* Cr4SnS8 (F-43m): r²SCAN magnetic moment 0.00 μ_B/atom